Computed values

According to DFT (r2SCAN), monoclinic HgCuAgSiS₄ in Pc, no. 7 has a cell volume V (Z = 2) of 331.7 Å³.

According to PET-OMat-S (machine-learned potential), monoclinic BiSb₃Se₂Te₄ in Cm, no. 8 has a cell volume V of 672.9 Å³ and a number of formula units Z of 2.

According to SevenNet-l3i5 (machine-learned potential), GdAgSSe in I41md has a cell volume V (16 atoms) of 386.6 Å³.

According to EAM (force field), fcc Ti has a cell volume V of 71.73 Å³ and a number of atoms in the cell of 4.

At the PET-OMat-S (machine-learned potential) level, rhombohedral CrRbTe₂ in R3m, no. 160 shows a cell volume V (hexagonal axes, Z = 3) of 376.3 Å³.

According to r2SCAN+rVV10, monoclinic Tl₃SbTeSe₂ in P2₁, no. 4 has a cell volume V (Z = 4) of 887.3 Å³.

According to SevenNet-0 (machine-learned potential), rhombohedral NaScF₄ in R3̄m, no. 166 has a cell volume V (hexagonal axes) of 228.5 Å³, a number of formula units Z of 3 and a volume per atom of 12.70 Å³.

According to hybrid DFT (HSE06), Au2CdSiS3Te in Cm has a cell volume V (Z = 2) of 391.6 Å³.

According to DFT-PBEsol, cubic NiSiP in F4̄3m, no. 216 has a cell volume V of 162.0 Å³ and a number of atoms in the cell of 12.

At the SevenNet-l3i5 (machine-learned potential) level, Au in Fm-3m shows a cell volume V (4 atoms) of 72.52 Å³.

According to rev-vdW-DF2, trigonal MoWTe₄ in P3̄m1, no. 164 has a cell volume V of 304.9 Å³, a number of formula units Z of 2 and a volume per atom of 25.41 Å³.

At the MACE-MPA-0 (machine-learned potential) level, Ba2FeI6 in Fm-3m shows a cell volume V of 1394 Å³ and a number of atoms in the cell of 36.